{"formula": "RbCuCoTe2", "sg": "I-4m2", "xc": "HSE12", "remark": "another spin order may be lower", "magnetic moment [μB per formula unit]": 3.00}
{"formula": "Co2RuPd", "sg": "P2_1/m", "xc": "r²SCAN", "remark": "another spin order may be lower", "net moment per formula unit [μB]": 4.81}
{"formula": "GdTiO3Cl", "sg": "C2/m", "xc": "r²SCAN+U", "remark": "the magnetic order is undecided", "total spin moment [μB per formula unit]": 0.00}
{"formula": "Ba4Bi6O19", "sg": "I23", "xc": "r²SCAN", "total spin moment [μB/formula unit]": 0.00}
{"formula": "AgCdGaTe3", "sg": "Cm", "xc": "r²SCAN+rVV10", "total magnetic moment [μB/formula unit]": 0.00}
{"formula": "C15 YFe2", "sg": "Fd-3m", "xc": "LAK", "total spin moment [μB/formula unit]": 3.74}
{"formula": "MnCoNiZn", "sg": "F-43m", "xc": "r²SCAN+rVV10", "total magnetic moment [μB/formula unit]": 4.79}
{"formula": "chalcopyrite CuBSe2", "sg": "I-42d", "xc": "HSE06+D3", "total spin moment per formula unit [μB]": 0.00}
{"formula": "CoB2PbO6", "sg": "R-3", "xc": "r²SCAN", "remark": "another spin order may be lower", "net magnetic moment [μB/formula unit]": 3.0}
{"formula": "cubic lithium zinc antimonide", "xc": "r²SCAN", "total spin moment per formula unit [μB]": 0.00}
{"formula": "L12 MnNi3", "xc": "PBEsol", "total spin moment per formula unit [μB]": 4.52}
{"formula": "Na4RuIrO6", "sg": "C2", "xc": "PBEsol", "remark": "another spin order may be lower", "total magnetic moment [μB per formula unit]": 3.0}
{"formula": "Ba2YNiPO3", "sg": "P4/nmm", "xc": "r²SCAN", "total spin moment [μB/formula unit]": 0.00}
{"formula": "Rh4Ni", "sg": "C2/m", "xc": "PBEsol+SOC", "remark": "another spin order may be lower", "magnetic moment [μB per formula unit]": 0.59}
{"formula": "FeCl2 (ferrous chloride)", "sg": "C2/m", "xc": "WC", "remark": "not the ground state", "magnetic moment [μB per formula unit]": 0.00}
{"formula": "ZnSiSe3", "sg": "Cm", "xc": "r²SCAN+rVV10", "net moment per formula unit [μB]": 0.00}
{"formula": "VGe2 (vanadium digermanide)", "sg": "P6_222", "xc": "r²SCAN", "total magnetic moment [μB/formula unit]": 0.41}
{"formula": "Li5CrNi4O10", "sg": "R-3m", "xc": "PBE+U", "remark": "another spin order may be lower", "magnetic moment per formula unit [μB]": 7.0}
{"formula": "CoS2O6F2 (cobalt(II) fluorosulfate)", "sg": "P-3", "xc": "r²SCAN+rVV10", "total spin moment per formula unit [μB]": 3.00}
{"formula": "Mg7GaV8O16", "sg": "P-1", "xc": "HSE06", "magnetic moment [μB/formula unit]": 1.00}
{"formula": "KLi2(OH)3", "sg": "P21/m", "xc": "r²SCAN+rVV10", "M_tot [μB per formula unit]": 0.00}
{"formula": "Cs2MgSnTe4", "sg": "C2/c", "xc": "r²SCAN+rVV10", "magnetic moment per formula unit [μB]": 0.00}
{"formula": "Al2GeSe4", "sg": "P1", "xc": "r²SCAN+rVV10", "total magnetic moment per formula unit [μB]": 0.00}
{"formula": "BaYPd4Ge2Si2", "sg": "P4/mmm", "xc": "r²SCAN", "total magnetic moment per formula unit [μB]": 0.00}
{"formula": "CuBe2AlTe4", "sg": "I-42m", "xc": "HSE06+D3", "magnetic moment per formula unit [μB]": 0.00}
{"formula": "Sc2WMo4", "sg": "I4/mmm", "xc": "r²SCAN", "total spin moment per formula unit [μB]": 0.00}
{"formula": "Co3Au3O8", "sg": "R32", "xc": "AM05", "remark": "another spin order may be lower", "magnetic moment [μB per formula unit]": 4.72}
{"formula": "RhCo", "sg": "P3m1", "xc": "LDA", "remark": "not the ground state", "net moment [μB/formula unit]": 1.73}
{"formula": "Co3Pt3Ni2", "sg": "Fmmm", "xc": "HSE06", "remark": "another spin order may be lower", "total magnetic moment [μB per formula unit]": 9.68}
{"formula": "Ni3Pd13", "sg": "Amm2", "xc": "r²SCAN", "magnetic moment [μB per formula unit]": 7.30}
{"formula": "Nb3C3Sb", "sg": "R3m", "xc": "r²SCAN", "M_tot [μB per formula unit]": 0.00}
{"formula": "LiInMo2O8 (lithium indium molybdate)", "sg": "C2/c", "xc": "r²SCAN", "net magnetic moment [μB/formula unit]": 0.00}